With DFT (PBE), we obtain for Gd2ScAs2 (space group #127) a magnetic moment per formula unit of 0.00 μB. With DFT (r2SCAN), we obtain for ScFeRh2 (space group #225) a total spin moment per formula unit of 4.58 μB. With r2SCAN+rVV10, we obtain for BaRuSb3 (space group #107) a net moment of 0.00 μB/formula unit. With DFT (r2SCAN), we obtain for TaNbNi2Si4 (space group P4mm) (remark: another spin order may be lower) a net moment per formula unit of 1.03 μB. Calculations on Co6PtNi (space group P4/mmm) with vdW-DF-cx (remark: another spin order may be lower) yield a magnetic moment per formula unit of 10.97 μB. Calculations on Ti2GaSi3 (space group Pmma) with DFT (r2SCAN) yield a net moment per formula unit of 0.00 μB. Calculations on HfTaVB6 (space group #194) with DFT (r2SCAN) yield a total magnetic moment of 0.00 μB/formula unit. With DFT (r2SCAN), we obtain for Cs2SiSb2 (space group #72) a total spin moment per formula unit of 0.00 μB.